We ran r2SCAN, harmonic on Pt8Nd2Si (space group Amm2, orthorhombic) and found that its lattice vibrational entropy (r2SCAN, T = 298 K) is 446 J/(mol K), its r2SCAN maximum zone-center phonon frequency without the nonanalytic correction is 470 cm-1, its max. imag. phonon freq. (r2SCAN, listed as negative, 0 if none) is 0 cm-1, its lowest zone-centre optical mode frequency calculated with r2SCAN (negative if imaginary) is 36 cm-1, its mode-averaged phonon frequency ω_avg from the r2SCAN meta-GGA is 135 cm-1 and its vibrational zero-point energy at the r²SCAN level is 25.2 meV per atom.

We ran r2SCAN, harmonic on Pt8PrP2 (space group C2/m, monoclinic) and found that its lattice vibrational entropy (r2SCAN, T = 298 K) is 428 J/(mol K), its r2SCAN maximum zone-center phonon frequency without the nonanalytic correction is 437 cm-1, its max. imag. phonon freq. (r2SCAN, listed as negative, 0 if none) is 0 cm-1, its lowest zone-centre optical mode frequency calculated with r2SCAN (negative if imaginary) is 61 cm-1, its mode-averaged phonon frequency ω_avg from the r2SCAN meta-GGA is 150 cm-1 and its vibrational zero-point energy at the r²SCAN level is 27.9 meV per atom.

We ran r2SCAN, harmonic on Mn5NiN5 (space group C2/m, monoclinic) and found that its lattice vibrational entropy (r2SCAN, T = 298 K) is 212 J/(mol K), its r2SCAN maximum zone-center phonon frequency without the nonanalytic correction is 580 cm-1, its max. imag. phonon freq. (r2SCAN, listed as negative, 0 if none) is 0 cm-1, its lowest zone-centre optical mode frequency calculated with r2SCAN (negative if imaginary) is 150 cm-1, its mode-averaged phonon frequency ω_avg from the r2SCAN meta-GGA is 321 cm-1 and its vibrational zero-point energy at the r²SCAN level is 59.8 meV per atom.

When Rh4Zn3Ge (space group P4/mmm) is calculated with r2SCAN, harmonic, the lattice vibrational entropy (r2SCAN, T = 298 K) is 254.4 J/(mol K), the r2SCAN maximum zone-center phonon frequency without the nonanalytic correction is 261 cm-1, the max. imag. phonon freq. (r2SCAN, listed as negative, 0 if none) is 0 cm-1, the lowest zone-centre optical mode frequency calculated with r2SCAN (negative if imaginary) is 107 cm-1, the mode-averaged phonon frequency ω_avg from the r2SCAN meta-GGA is 171 cm-1 and the vibrational zero-point energy at the r²SCAN level is 31.9 meV per atom.

When Ni7V3 (space group C2/m, monoclinic) is calculated with r2SCAN, harmonic, the lattice vibrational entropy (r2SCAN, T = 298 K) is 268 J/(mol K), the r2SCAN maximum zone-center phonon frequency without the nonanalytic correction is 293 cm-1, the max. imag. phonon freq. (r2SCAN, listed as negative, 0 if none) is 0 cm-1, the lowest zone-centre optical mode frequency calculated with r2SCAN (negative if imaginary) is 135 cm-1, the mode-averaged phonon frequency ω_avg from the r2SCAN meta-GGA is 209 cm-1 and the vibrational zero-point energy at the r²SCAN level is 38.8 meV per atom.

When CoCu2O3 (space group Pmmn, orthorhombic) is calculated with harmonic phonons (r2SCAN, with PBEsol+U's Born charges), the lattice vibrational entropy (r2SCAN, T = 298 K) is 132.6 J/(mol K), the harmonic phonon specific heat C_ph at 298 K using the r2SCAN functional is 123.0 J/(mol K), the r2SCAN maximum zone-center phonon frequency without the nonanalytic correction is 555 cm-1, the max. imag. phonon freq. (r2SCAN, listed as negative, 0 if none) is 0 cm-1, the lowest zone-centre optical mode frequency calculated with r2SCAN (negative if imaginary) is 82 cm-1 and the mode-averaged phonon frequency ω_avg from the r2SCAN meta-GGA is 300 cm-1.

When rocksalt ScSb is calculated with r2SCAN, harmonic, the lattice vibrational entropy (r2SCAN, T = 298 K) is 71.2 J/(mol K), the r2SCAN maximum zone-center phonon frequency without the nonanalytic correction is 210 cm-1, the max. imag. phonon freq. (r2SCAN, listed as negative, 0 if none) is 0 cm-1, the lowest zone-centre optical mode frequency calculated with r2SCAN (negative if imaginary) is 210 cm-1, the mode-averaged phonon frequency ω_avg from the r2SCAN meta-GGA is 151 cm-1 and the vibrational zero-point energy at the r²SCAN level is 28.1 meV per atom.

We ran r2SCAN, harmonic on stannite-type SnCdCu2S4 and found that its lattice vibrational entropy (r2SCAN, T = 298 K) is 270.4 J/(mol K), its r2SCAN maximum zone-center phonon frequency without the nonanalytic correction is 346 cm-1, its max. imag. phonon freq. (r2SCAN, listed as negative, 0 if none) is 0 cm-1, its lowest zone-centre optical mode frequency calculated with r2SCAN (negative if imaginary) is 61 cm-1, its mode-averaged phonon frequency ω_avg from the r2SCAN meta-GGA is 186 cm-1 and its vibrational zero-point energy at the r²SCAN level is 34.5 meV per atom.

When CoTeO4 (space group P21/c, monoclinic) is calculated with harmonic phonons (r2SCAN, with PBEsol+U's Born charges), the lattice vibrational entropy (r2SCAN, T = 298 K) is 105.0 J/(mol K), the harmonic phonon specific heat C_ph at 298 K using the r2SCAN functional is 112.2 J/(mol K), the r2SCAN maximum zone-center phonon frequency without the nonanalytic correction is 701 cm-1, the max. imag. phonon freq. (r2SCAN, listed as negative, 0 if none) is 0 cm-1, the lowest zone-centre optical mode frequency calculated with r2SCAN (negative if imaginary) is 116 cm-1 and the mode-averaged phonon frequency ω_avg from the r2SCAN meta-GGA is 374 cm-1.

When AlCo4Mn3 (space group I4/mmm, tetragonal) is calculated with r2SCAN, harmonic, the lattice vibrational entropy (r2SCAN, T = 298 K) is 187.2 J/(mol K), the r2SCAN maximum zone-center phonon frequency without the nonanalytic correction is 355 cm-1, the max. imag. phonon freq. (r2SCAN, listed as negative, 0 if none) is 0 cm-1, the lowest zone-centre optical mode frequency calculated with r2SCAN (negative if imaginary) is 210 cm-1, the mode-averaged phonon frequency ω_avg from the r2SCAN meta-GGA is 244 cm-1 and the vibrational zero-point energy at the r²SCAN level is 45.4 meV per atom.

We ran r2SCAN, harmonic on D019 SnMg3 and found that its lattice vibrational entropy (r2SCAN, T = 298 K) is 141.2 J/(mol K), its r2SCAN maximum zone-center phonon frequency without the nonanalytic correction is 262 cm-1, its max. imag. phonon freq. (r2SCAN, listed as negative, 0 if none) is 0 cm-1, its lowest zone-centre optical mode frequency calculated with r2SCAN (negative if imaginary) is 85 cm-1, its mode-averaged phonon frequency ω_avg from the r2SCAN meta-GGA is 155 cm-1 and its vibrational zero-point energy at the r²SCAN level is 28.9 meV per atom.

We ran r2SCAN, harmonic on Sn3Ba (space group P63/mmc, hexagonal) and found that its lattice vibrational entropy (r2SCAN, T = 298 K) is 200.8 J/(mol K), its r2SCAN maximum zone-center phonon frequency without the nonanalytic correction is 132 cm-1, its max. imag. phonon freq. (r2SCAN, listed as negative, 0 if none) is 0 cm-1, its lowest zone-centre optical mode frequency calculated with r2SCAN (negative if imaginary) is 46 cm-1, its mode-averaged phonon frequency ω_avg from the r2SCAN meta-GGA is 81 cm-1 and its vibrational zero-point energy at the r²SCAN level is 15.1 meV per atom. In the lab, it shows a standard entropy of 188 J/(mol K) (298 K).